(103)-oriented Ac2PoO2 surface (I4/mmm)
functional: r²SCAN+rVV10
surface ionization energy: 3.37 eV

HfTe2, sheet
functional: r²SCAN+rVV10
ionization energy: 4.86 eV

(100)-oriented SnSi2Ge3 surface (I-4m2), 6.1 Å film, hydrogen-capped
functional: RPBE
surface ionization energy: 4.37 eV

(010)-oriented AlGa2As3 surface (Imm2), 6.0 Å film
functional: LDA
surface ionization energy: 5.33 eV

WSeTe (P-3m1), freestanding sheet, 1 layer
functional: rSCAN
remark: doubtful
surface ionization energy: 5.55 eV

ordered WS1.5Se0.5 (Cm), freestanding sheet, 5 layers
functional: r²SCAN+rVV10
remark: doubtful: the smearing may have much effect on the result
surface ionization energy: 5.70 eV

(0001)-oriented rhombohedral lanthanum oxyfluoride surface
functional: r²SCAN+rVV10
surface ionization energy: 6.01 eV

(11-20)-oriented ordered Sn0.8Ge0.2Se0.2Te0.8 surface (R3m), 6.6 Å film
functional: GGA-PBE
surface ionization energy: 4.63 eV